DFT results

TaNbO2I6 (space group No. 8) | HSE06+D3(BJ) | calculated energy band gap 1.5 eV
C14H8S2 (space group No. 14), at 8 GPa | DD-RSH-CAM | calculated energy band gap 3.2 eV
Ba2SF2 (space group P-3m1), on the lattice of Sr2SF2 | DD-r2SCANH | calculated energy band gap 5.5 eV
Rb2CuAuCl2Br4 (space group No. 139) | evGW0@PBEsol | calculated energy band gap 1.2 eV
MgScZr (space group No. 129) | r2SCAN+rVV10 | calculated energy band gap 0.0 eV
La2PtCu (space group No. 38), -2.4% (100) biaxial strain | LAK | calculated energy band gap 0.0 eV
B2OS2 (space group No. 160) | rev-vdW-DF2 | calculated energy band gap 3.2 eV
wurtzite SiGe | GFN1-xTB (tight binding) | calculated energy band gap 0.5 eV; vs experiment: Si0.5Ge0.5 (alloy, amorphous): optical gap 1.45 eV (film, hydrogenated a-Si,Ge:H, about 50 at.% Ge, glow discharge, Tauc plot)
Lu3InS6 (space group No. 146), lattice fixed to that of Y3InS6 | HSE | calculated energy band gap 2.7 eV
C16H10Se4 (space group No. 14) | r2SCAN+rVV10 | calculated energy band gap 1.0 eV
CsCuAm2Se4 (space group No. 63) | r2SCAN+rVV10 | calculated energy band gap 0.0 eV
InAl15Si8Se8 (space group C2) | r2SCANh | calculated energy band gap 1.9 eV
Tl2PbSiTe4 (space group No. 121) | HSE | calculated energy band gap 1.1 eV
IrSi3As2 (space group No. 1) | HSE | calculated energy band gap 1.0 eV
MoPO5 (space group C2/c), at 4 GPa | GGA-PBEsol | calculated energy band gap 0.0 eV
Ga5As4Sb (space group No. 160), lattice fixed to that of In5As4Sb | GGA-PBEsol | calculated energy band gap 0.0 eV